Simulation summary

triclinic copper(II) metavanadate [P-1] / N12-SX / total magnetic moment 1.00 μB per formula unit
perovskite NaO3Os / r²SCAN+D4 (remark: in its own antiferromagnetic order) / magnetic moment per formula unit 0.00 μB
Mo4GaS8 [F-43m] / PBE / net magnetic moment 0.87 μB per formula unit
monoclinic LiNa3O6Ru2 [C2/m] / r2SCAN / net moment 0.00 μB per formula unit
LiNiO2 [C2/m] / PBEsol (remark: other calculations of this phase find no net moment) / total magnetic moment per formula unit 1.0 μB
monoclinic GeScTe4 [C2/m] / r²SCAN0 / total spin moment per formula unit 0.00 μB
Mn2O(PO4) [C2/c] / r²SCAN+U / total spin moment 0.00 μB/formula unit
monoclinic Mg7O24Si8 [C2/m] / r2SCAN / net magnetic moment per formula unit 0.00 μB
BrF5 [Pnma] / r²SCAN+rVV10 / magnetic moment per formula unit 0.00 μB
monoclinic Au3GeKS4 [C2/c] / r2SCAN / total magnetic moment 0.00 μB per formula unit
orthorhombic BaCuScTe3 [Cmcm] / r2SCAN / net magnetic moment 0.00 μB per formula unit
triclinic Br9Mo2Na3 [P1] / r²SCAN+rVV10 / magnetic moment per formula unit 0.00 μB
Ce3Ga [Pm-3m] / PBE / total magnetic moment 2.67 μB per formula unit
rhombohedral bismuth iron oxide [R3m] / optB88-vdW (remark: other calculations of this phase find no net moment) / total magnetic moment per formula unit 4.41 μB
Ruddlesden–Popper Gd2Na2O10Ti3 / PBE+U (remark: other calculations of this phase find no net moment) / total magnetic moment per formula unit 14.01 μB
Ba6IrMn5O18 [P3m1] / PBE+U (remark: another spin order may be lower) / net moment 19.56 μB per formula unit
triclinic GaLi4S8SbZn2 [P1] / r²SCAN+rVV10 / total spin moment 0.00 μB per formula unit
K2NaCu3As2 [R-3m] / r2SCAN / magnetic moment per formula unit 0.00 μB
Sc10Tl4O3 [I4/mmm] / r2SCAN / total spin moment 0.00 μB per formula unit
B1 ytterbium(II) telluride / r2SCAN / net moment per formula unit 0.00 μB
cubic Fe5Hf [F-43m] / LDA+SOC / net magnetic moment 9.25 μB/formula unit
trigonal CaCoO6Os [P312] / r²SCAN+U / total magnetic moment 0.00 μB per formula unit
orthorhombic CsCuS3Zr [Cmcm] / HSE06 / magnetic moment 0.00 μB per formula unit
Hg3Te2I2 [I212121] / r²SCAN+rVV10 / net magnetic moment per formula unit 0.00 μB
tetragonal Co7Fe [P4/mmm] / LDA / net moment per formula unit 13.04 μB
monoclinic Cs3FeO3 [P21/c] / r2SCAN / magnetic moment 0.00 μB per formula unit
tetragonal Al5PtTi [P4/mmm] / r2SCAN / magnetic moment per formula unit 0.00 μB
tetragonal CoFe4Ge2Ir [P-4m2] / r2SCAN (remark: another spin order may be lower) / net moment 11.23 μB per formula unit
K3NaFeCl6 [C2/m] / r²SCAN+U+rVV10 / total spin moment per formula unit 0.00 μB
orthorhombic B2O6S [Fdd2] / PBE0 / total magnetic moment per formula unit 0.00 μB
U2Ru3Ga [R-3m] / r2SCAN / net moment per formula unit 3.35 μB
Sc2WO6 [P-31m] / r2SCAN / magnetic moment 0.00 μB per formula unit